Simulation summary

FeNi2 [P2/m] by DFT (r2SCAN) => net magnetic moment 4.26 μB/formula unit
GaHf2In4 [P4/mbm] by DFT (r2SCAN) => net magnetic moment 0.00 μB/formula unit
rock-salt EuS by DFT (r2SCAN) => net magnetic moment 6.99 μB/formula unit
GaHf2N [P6_3/mmc] by DFT (r2SCAN) => net magnetic moment 0.00 μB/formula unit